trimanganese silicide (Mn₃Si) in Pm3̄n, No. 223
functional: r2SCAN+SOC
remark: doubtful: the run may have ended in a false, metastable or unconverged electronic or spin state; other calculations of this phase find no net moment
total spin moment: 5.02 μB/formula unit

lithium manganese(II) phosphate (LiMnPO₄) in Pnma, No. 62
functional: r2SCAN meta-GGA
remark: in its own antiferromagnetic order
net moment: 0.00 μB/formula unit

BaScHf2N4 in R-3m
functional: r2SCAN meta-GGA
magnetic moment per formula unit: 0.00 μB

Na₂Ba₆Nb₂O₉(PO₄)₂ in P3̄m1, No. 164
functional: r2SCAN meta-GGA
magnetic moment: 0.00 μB/formula unit